| Formula | Symmetry | Method | Result |
|---|---|---|---|
| cubic Ba4AsSe3 | Pm-3m | GGA-PBEsol | conventional cell volume (Z = 1) 281.5 Å³ |
| monoclinic Bi3Sb | Cm | AM05 | conventional cell volume (Z = 2) 273.4 Å³ |
| Ba2LaO3F | P4/nmm | SevenNet-l3i5 (machine-learned potential) | conventional cell volume (14 atoms) 299.8 Å³ |
| triclinic C18H15NO6 | P-1 | r²SCAN+rVV10 | conventional cell volume 727.2 Å³; number of atoms in the cell 80; volume per atom 9.090 Å³ |
| rhombohedral Sr7Al6ZrO18 | R-3 | r²SCAN | conventional cell volume (hexagonal axes) 1184 Å³; number of atoms in the cell 96; volume per atom 12.33 Å³ |
| orthorhombic BaSr3V2O8 | Amm2 | r²SCAN | conventional cell volume 380.2 Å³; number of formula units Z 2; volume per atom 13.58 Å³ |
| monoclinic Tl3Nd2DyS6 | C2/m | r²SCAN+rVV10 | conventional cell volume (24 atoms) 647.3 Å³ |
| orthorhombic tantalum pentoxide | Pmmn | PET-OMat-S (machine-learned potential) | conventional cell volume (Z = 2) 198.0 Å³ |